compound	space group	system	theory	remark	result
sodium octahydridotriborate	Pmn21	-	r2SCAN+rVV10	-	Bader volume averaged over Na sites 9.5 Å³; Bader volume averaged over B sites 4.7 Å³; Bader volume averaged over H sites 9.1 Å³
TaSr2O3N	Cmcm	-	r²SCAN	-	band-gap shift per unit pressure -2.6 meV/GPa; calculated band-gap deformation potential dE_g/d ln V 0.37 eV; calculated derivative of the smallest direct gap with respect to ln V 0.41 eV; modulus of hydrostatic compression 139 GPa
Zr5O2N5	C2/m	-	r²SCAN	-	Vzz at the O nucleus -2.62 ×10²¹ V/m²; ηQ(O) 0.40; magnitude of the O quadrupole coupling constant 1.62 MHz; maximum oxygen nuclear quadrupole resonance (NQR) frequency 0.473 MHz
ordered Hg0.75Cd0.25S	Pmn21	substitutional vanadium impurity at the cadmium site, in the growth limit that most favours this defect	r2SCAN+rVV10 with HSE06 band edges	further charges may be stable	ΔEf(q = +3) with the Fermi energy at the VBM -0.84 eV; ΔEf(q = +2) with the Fermi energy at the VBM -0.56 eV; ΔEf(q = +1) with the Fermi energy at the VBM -0.23 eV
Na-Mn-Bi compound NaMnBi	P4/nmm	-	r2SCAN+rVV10 shifted to the HSE06 gap	-	RI (long-wavelength limit) 3.34; ion-clamped dielectric constant 11.2; real refractive index (589 nm) 4.11; double refraction at long wavelengths 0.204; birefringence Δn at 589 nm 0.295; absorption threshold for vertical transitions at α = 1 μm⁻¹ 1.16 eV
Pu-Pt-Au compound PuPt4Au	F-43m	-	r²SCAN	-	Drude plasma energy ħΩ_p 3.65 eV; rms electron group velocity at EF 3.41 ×10⁵ m/s; product of resistivity and mean free path 17.1 ×10⁻¹⁶ Ω m²; spin polarization of the current -52 %
Ca4SiN4	P21/c	substitutional chromium impurity at the calcium site (Cr_Ca), at (0.05, 0.08, 0.38) on a 4e lattice site	r2SCAN with HSE06 band edges	further charges may be stable	zero-phonon line (ZPL) for electron capture at q = +2 1.37 eV; lattice relaxation energy for electron capture by the +2 charge state 1.01 eV; average vibrational quantum for electron capture by a centre of charge +2 53 meV; classical barrier for nonradiative electron capture in the +2 charge state 0.03 eV
half-Heusler SnIrNb	-	-	GGA-PBEsol	-	electron effective mass 0.22 m_e